First-principles data

According to SCAN+rVV10, GeSb4Se7 (space group P-3m1) (+1% uniaxial strain along [1-100]) has an average volume per atom of 26.4 Å3/atom.
According to r2SCAN, monoclinic La2PtAg (space group P2_1/m, monoclinic) has an average volume per atom of 27.3 Å3/atom.